La6RuSe5 [C2/m] was studied in r2SCAN+rVV10, where its energy above the convex hull equals 10 meV atom⁻¹, its cohesion energy equals 5.72 eV/atom, its N(EF) equals 0.76 per eV per atom, its γ_bare equals 21.5 mJ/(mol K²) and its volumetric mass density equals 6.50 g/cm³. Within r2SCAN, Cu4Ga3NiY2 [P-4m2] is found to have an energy above the convex hull of 92 meV atom⁻¹, a cohesion energy of 4.08 eV/atom, a N(EF) of 0.60 per eV per atom, a γ_bare of 14.2 mJ/(mol K²) and a volumetric mass density of 7.11 g/cm³. GaNi2Te3 [P-3m1] was studied in r2SCAN+rVV10, where its energy above the convex hull equals 95 meV atom⁻¹, its cohesion energy equals 3.60 eV/atom, its N(EF) equals 0.34 per eV per atom, its γ_bare equals 4.80 mJ/(mol K²), its volumetric mass density equals 7.32 g/cm³ and its formation energy per atom including spin-orbit coupling equals -0.205 eV/atom. Within r2SCAN+U, Ag2F8InNi [P2/m] is found to have an energy above the convex hull of 46 meV atom⁻¹, a N(EF) of 0.17 per eV per atom, a γ_bare of 4.9 mJ/(mol K²) and a volumetric mass density of 5.21 g/cm³. LiBa2OsO6 [Fm-3m] was studied in r2SCAN, where its energy above the convex hull equals 0.0 meV atom⁻¹, its cohesion energy equals 5.34 eV/atom, its N(EF) equals 0.37 per eV per atom, its γ_bare equals 8.6 mJ/(mol K²), its volumetric mass density equals 7.10 g/cm³ and its formation energy per atom including spin-orbit coupling equals -2.259 eV/atom. BiIn4Te2 [I41/amd] was studied in r2SCAN+rVV10, where its energy above the convex hull equals 124 meV atom⁻¹, its cohesion energy equals 2.73 eV/atom, its N(EF) equals 0.43 per eV per atom, its γ_bare equals 7.14 mJ/(mol K²), its volumetric mass density equals 6.77 g/cm³ and its formation energy per atom including spin-orbit coupling equals -0.135 eV/atom. In16Mg13 [I-43m] was studied in r2SCAN, where its energy above the convex hull equals 53 meV atom⁻¹, its cohesion energy equals 2.16 eV/atom, its N(EF) equals 0.35 per eV per atom, its γ_bare equals 23.8 mJ/(mol K²) and its volumetric mass density equals 5.19 g/cm³. Within r2SCAN, Co2GeNY [Cmcm] is found to have an energy above the convex hull of 121 meV atom⁻¹, a cohesion energy of 5.15 eV/atom, a N(EF) of 0.47 per eV per atom, a γ_bare of 5.55 mJ/(mol K²) and a volumetric mass density of 7.33 g/cm³. BaF11Np2 [Ibam] was studied in r2SCAN, where its energy above the convex hull equals 3 meV atom⁻¹, its cohesion energy equals 5.34 eV/atom, its N(EF) equals 0.74 per eV per atom, its γ_bare equals 24.6 mJ/(mol K²), its volumetric mass density equals 4.95 g/cm³ and its formation energy per atom including spin-orbit coupling equals -3.905 eV/atom. AsBrEu2 [R-3m] was studied in r2SCAN+rVV10, where its energy above the convex hull equals 0.0 meV atom⁻¹, its cohesion energy equals 4.16 eV/atom, its N(EF) equals 0.32 per eV per atom, its γ_bare equals 3.04 mJ/(mol K²) and its volumetric mass density equals 6.44 g/cm³. Ni8Sc3Sn [R3m] was studied in r2SCAN, where its energy above the convex hull equals 11 meV atom⁻¹, its cohesion energy equals 4.82 eV/atom, its N(EF) equals 0.82 per eV per atom, its γ_bare equals 23.3 mJ/(mol K²), its volumetric mass density equals 7.48 g/cm³ and its formation energy per atom including spin-orbit coupling equals -0.436 eV/atom. PdTi3Zn4 [P4/mmm] was studied in r2SCAN, where its energy above the convex hull equals 71 meV atom⁻¹, its cohesion energy equals 3.31 eV/atom, its N(EF) equals 0.39 per eV per atom, its γ_bare equals 7.44 mJ/(mol K²) and its volumetric mass density equals 7.06 g/cm³. Al5Co4Mn [P4/mmm] was studied in r2SCAN, where its energy above the convex hull equals 10 meV atom⁻¹, its cohesion energy equals 4.49 eV/atom, its N(EF) equals 0.30 per eV per atom, its γ_bare equals 7.1 mJ/(mol K²) and its volumetric mass density equals 6.02 g/cm³. MgNiSn3 [Cmmm] was studied in r2SCAN, where its energy above the convex hull equals 171 meV atom⁻¹, its cohesion energy equals 3.22 eV/atom, its N(EF) equals 0.33 per eV per atom, its γ_bare equals 3.85 mJ/(mol K²), its volumetric mass density equals 6.30 g/cm³ and its formation energy per atom including spin-orbit coupling equals 0.008 eV/atom. Within r2SCAN, AgAu6Ge [P4/mmm] is found to have an energy above the convex hull of 92 meV atom⁻¹, a cohesion energy of 3.35 eV/atom, a N(EF) of 0.31 per eV per atom, a γ_bare of 5.92 mJ/(mol K²), a volumetric mass density of 16.05 g/cm³ and a formation energy per atom including spin-orbit coupling of 0.065 eV/atom. Within r2SCAN, C2Nb4PS [P-6m2] is found to have an energy above the convex hull of 30 meV atom⁻¹, a cohesion energy of 6.82 eV/atom, a N(EF) of 0.37 per eV per atom, a γ_bare of 6.96 mJ/(mol K²) and a volumetric mass density of 6.93 g/cm³.